Calculated properties

We ran r2SCAN+rVV10 on Hf₃SbS₈ (R3̄m, rhombohedral) and found that its interband contribution to ε2 at 0.5 eV is 0.00, its interband contribution to ε2 at 0.75 eV is 0.06, its interband contribution to ε2 at 1 eV is 0.38, its interband contribution to ε2 at 1.25 eV is 0.74, its interband contribution to ε2 at 1.5 eV is 1.5 and its interband contribution to ε2 at 2 eV is 3.1.